Q: What does GGA-PBEsol give for the neutral point defect Vac(Pt) in Hf4FePt in P4/mcc (24-atom cell)?
A: The density of states within about 0.4 eV of the Fermi energy is 1.168 states/eV per atom.

Task: estimate the r²SCAN result for La(SeO3)F in P2_1/c.
Answer: La 5d PDOS per atom integrated over occupied states 1.0, barycentre of the filled part of the La 5d band referenced to the valence band edge E_v -3.23 eV, La 4f PDOS per atom integrated over occupied states 0.2, barycentre of the filled part of the La 4f band referenced to the valence band edge E_v -2.27 eV, Se 4p PDOS per atom integrated over occupied states 2.1 and barycentre of the filled part of the Se 4p band referenced to the valence band edge E_v -4.50 eV

Task: estimate the r²SCAN result for Rh2FeIn in P4/mmm.
Answer: electronic density of states at the Fermi level N(E_F) 0.35 per eV per atom

Q: What does r2SCAN+U give for FeTaO4 in Pbcn (at 300 K)?
A: The lattice heat conductivity is 6.3 W/m·K, the κ_lat without phonon-isotope scattering is 6.3 W/m·K, the lattice thermal conductivity at a grain size of 100 nm is 4.4 W/m·K, the thermal diffusivity α (lattice only) is 2.2 mm²/s, the volumetric specific heat at constant volume is 2.83 MJ/(m³ K) and the heat-capacity-weighted anharmonic phonon linewidth as a percentage of frequency is 2.5.

Q: What does r²SCAN give for Al2C in P-3m1?
A: The formation enthalpy is -0.08 eV atom⁻¹.

Task: estimate the r2SCAN+rVV10 result for C7H6AgNO2 in Pna21.
Answer: bulk modulus B_0 17 GPa

Task: estimate the HSE06 with spin–orbit coupling result for wurtzite-stannite Cu2CdGeS4 in Pmn2_1.
Answer: intrinsic σ/τ at 900 K 0.00017 ×10¹⁸ per Ω m s

Q: What does r2SCAN+rVV10 give for Cs3KAg2H6 in P-3m1?
A: The energy above the ground-state hull is 21 meV/atom, the cohesive energy is 2.15 eV atom⁻¹ and the mass density is 3.75 g/cc.